| Formula | Space group | Case | Functional | Donor ionisation energy (EC − ED) [eV] | Acceptor level above the VBM [eV] | Depth ΔE of the deepest defect level from the closer of Ec and Ev [eV] |
|---|---|---|---|---|---|---|
| GaSb2SeS3Cl | #11 | Cl-site vacancy | r2SCAN+rVV10, against HSE06's band edges | 0.48 | 1.59 | 0.48 |